{"compound": "NbPdZn₂", "space_group": "P4/mmm", "method": "r²SCAN", "conventional cell volume (Z = 1) [Å³]": 59.68}
{"compound": "Al₃CuPtTi", "space_group": "Amm2", "method": "r²SCAN", "unit cell volume [Å³]": 173.6, "number of formula units Z": 2}
{"compound": "CaGa₆Pd₄", "space_group": "P6̄m2", "method": "GGA-PBEsol", "volume of the conventional unit cell [Å³]": 184.2, "number of formula units Z": 1, "volume per atom [Å³]": 16.74}
{"compound": "LaOSe", "space_group": "I4/mmm", "method": "PET-OMAD-S+D3(BJ) (machine-learned potential)", "unit cell volume [Å³]": 251.1, "number of formula units Z": 4}
{"compound": "Au₂LiPt", "space_group": "P2/m", "method": "MACE-MPA-0 (machine-learned potential)", "cell volume [Å³]": 197.6, "number of atoms in the cell": 12}
{"compound": "CGaHfNb", "space_group": "P3̄m1", "method": "GGA-PBEsol", "cell volume V (Z = 2) [Å³]": 120.1}
{"compound": "NiB (nickel monoboride)", "space_group": "Cmcm", "method": "r²SCAN", "volume of the unit cell [Å³]": 63.19, "number of atoms in the cell": 8}
{"compound": "Co₄MgTb", "space_group": "F4̄3m", "method": "r²SCAN", "cell volume V [Å³]": 345.4, "number of atoms in the cell": 24, "volume per atom [Å³]": 14.39}
{"compound": "FeNiPt₁₀", "space_group": "P2/m", "method": "HSE06", "remark": "not the ground state; doubtful", "unit cell volume [Å³]": 180.4, "number of atoms in the cell": 12}
{"compound": "CaZr4O9", "space_group": "C2/m", "method": "r²SCAN", "unit cell volume (56 atoms) [Å³]": 695.5}
{"compound": "CuNiPd₂", "space_group": "P4/mmm", "method": "GGA-PBEsol", "volume of the conventional unit cell (4 atoms) [Å³]": 51.20, "volume per atom [Å³]": 12.80}
{"compound": "As₃Nb₂", "space_group": "C2/m", "method": "rSCAN", "unit cell volume [Å³]": 389.8, "number of atoms in the cell": 20}
{"compound": "rock-salt barium monotelluride", "method": "rev-vdW-DF2", "unit cell volume [Å³]": 342.6, "number of atoms in the cell": 8}
{"compound": "MnSe₂Zn", "space_group": "P3m1", "method": "GGA-PBEsol", "volume of the conventional unit cell [Å³]": 94.12, "number of atoms in the cell": 4, "volume per atom [Å³]": 23.53}
{"compound": "BaMo6S8", "space_group": "R-3", "method": "GGA-PBEsol", "volume of the conventional unit cell (hexagonal axes, 45 atoms) [Å³]": 846.8}
{"compound": "Ag₂S₃Si", "space_group": "C2/c", "method": "r²SCAN", "volume of the conventional unit cell [Å³]": 513.1, "number of formula units Z": 4}
{"compound": "B2Al2PSb2As", "space_group": "C2", "method": "HSE06", "unit-cell volume (Z = 2) [Å³]": 316.2, "volume per atom [Å³]": 19.76}
{"compound": "N₄Sn₂Zr", "space_group": "Pm", "method": "PET-MAD-S 1.6 (machine-learned potential)", "volume of the conventional unit cell (Z = 2) [Å³]": 231.3}
{"compound": "beta-ruthenium tetraphosphide", "method": "SevenNet-l3i5 (machine-learned potential)", "volume of the conventional unit cell [Å³]": 236.5, "number of atoms in the cell": 15, "volume per atom [Å³]": 15.77}
{"compound": "Ti15TeO32", "space_group": "P1", "method": "r²SCAN", "volume of the conventional unit cell [Å³]": 510.2, "number of atoms in the cell": 48}
{"compound": "BrH₃KN", "space_group": "P2₁", "method": "GGA-PBEsol", "volume of the conventional unit cell (12 atoms) [Å³]": 242.7, "volume per atom [Å³]": 20.23}
{"compound": "MoFeSi", "space_group": "Cmcm", "method": "r²SCAN", "unit cell volume [Å³]": 296.9, "number of atoms in the cell": 24}
{"compound": "AlInO₅Sr₂", "space_group": "P2₁/c", "method": "r²SCAN", "volume of the conventional unit cell [Å³]": 504.4, "number of atoms in the cell": 36}
{"compound": "C20H22MnN12O4", "space_group": "P-1", "method": "r²SCAN+rVV10", "volume of the conventional unit cell (59 atoms) [Å³]": 546.9}
{"compound": "Ba3PCl3", "space_group": "Pm-3m", "method": "r²SCAN+D3", "unit-cell volume [Å³]": 258.0, "number of formula units Z": 1}
{"compound": "Cl₂NaTl", "space_group": "R3̄m", "method": "r²SCAN+rVV10", "conventional cell volume (hexagonal axes) [Å³]": 316.6, "number of formula units Z": 3}
{"compound": "Zr2ZnAs", "space_group": "P4/nmm", "method": "r²SCAN", "cell volume V (8 atoms) [Å³]": 173.9, "volume per atom [Å³]": 21.74}
{"compound": "Al₄Cu₂IrNi", "space_group": "Pmm2", "method": "GGA-PBEsol", "cell volume [Å³]": 102.3, "number of formula units Z": 1}
{"compound": "LaAlTe3", "space_group": "P3m1", "method": "PBE+D3(BJ)", "unit cell volume [Å³]": 173.7, "number of formula units Z": 1, "volume per atom [Å³]": 34.74}
{"compound": "Li2LaBO4", "space_group": "I-42m", "method": "r²SCAN", "volume of the unit cell [Å³]": 158.4, "number of formula units Z": 2}
{"compound": "fcc metallic silver", "method": "GGA-PBEsol", "unit cell volume [Å³]": 66.56, "number of atoms in the cell": 4}
{"compound": "Cd₂Mg₂S₃Te", "space_group": "Pmmm", "method": "r²SCAN+D4", "unit cell volume (8 atoms) [Å³]": 168.4}